Calculated properties

DFT (PBE) run on Fe2WB2 in Pmc2_1 finished: volume = 9.6 Å³ per atom